Calculated properties

crystal; space group; theory; remark; result
orthorhombic Al5Cu3Sc2; Cmc2_1, orthorhombic; r²SCAN; -; ρλ along the worst axis 62.5 ×10⁻¹⁶ Ω m²
monoclinic C10H10N4O2; C2/c, monoclinic; r2SCAN+rVV10; -; theoretical bandgap energy 2.92 eV
CaBPO5; P3121; r²SCAN; has imaginary modes; "high-frequency dielectric constant 2.79; refractive index 1.67; birefringence Δn 0.011; reflectance R (hν < E_g) 0.063; clamped-ion polarisability 7.59 Å³ per formula unit; ω_LO,max 1278 cm-1"
orthorhombic PtKRbTe2; Imm2, orthorhombic; r²SCAN; -; "theoretical widest DOS gap near the Fermi level E_F 1.115 eV; theoretical energy separation between the highest filled and lowest empty states 1.115 eV"